DFT results

According to r2SCAN, rhombohedral Cu₃NbSeS₃ [R3m] (for T = 600 K) has a cubic forces at classical thermal displacements percent of harmonic of 26, a four phonon percent of heat carrying phonons scattering of 16 and a tunnelling percent of conductivity of 6.
At the r2SCAN level, Ca4SbAsO [I4mm] shows an electron Frohlich coupling of 0.973, an electron polaron binding of 32 meV, an electron polaron mass of 0.34 m_e, a hole Frohlich coupling of 1.22, a hole polaron binding of 40 meV and a hole polaron mass of 0.57 m_e.
At the HSE06 level, the In-Ga pair (In(Ga)–Gaᵢ) in monoclinic Ga₂O₃ (remark: shallow levels aren't counted) shows a highest stable charge of 3 e and a lowest stable charge of 1 e.
According to r2SCAN, tetragonal Sr₈Pd₅Au [I4̄] has an electrons per atom (filled shells, Pd 4d) of 9.8, a band centre from the Fermi level (filled shells, Pd 4d) of -2.66 eV, an electrons per atom (filled shells, Au 5d) of 9.9 and a band centre from the Fermi level (filled shells, Au 5d) of -4.79 eV.
According to PET-MAD-S 1.6 (machine-learned potential), the (110) facet of cubic Ba₂SrCa [F4̄3m] (t_film = 9.9 Å) has a surface energy of 0.37 J/m².
According to r2SCAN, Ca2Ni5Si4 [Fmmm] has an interband ε2 (0.5 eV) of 91, an interband ε2 (0.75 eV) of 38, an interband ε2 (1 eV) of 29, an interband ε2 (1.25 eV) of 18, an interband ε2 (1.5 eV) of 14 and an interband ε2 (2 eV) of 10.
According to r²SCAN+rVV10, Ca2MgSnCl8 [P2/m] has a field gradient Vzz (Ca) of -0.61 ×10²¹ V/m², a field gradient's asymmetry (Ca) of 0.75, a quadrupole coupling size (Ca) of 0.599 MHz, a highest NQR line (Ca) of 0.121 MHz, a field gradient Vzz (Mg) of 0.44 ×10²¹ V/m² and a field gradient's asymmetry (Mg) of 0.46.
In the lab, Al2Si2O5(OH)4 (Cc) shows a refractive index of 1.56 (nacrite, at 589 nm, single value). According to r²SCAN+rVV10 shifted to the HSE06 gap, Al2Si2O5(OH)4 [Cc] has a refractive index at 589 nm (along b) of 1.55, a refractive index at 589 nm (at 22° from a) of 1.56 and a refractive index at 589 nm (at 31° from c) of 1.57.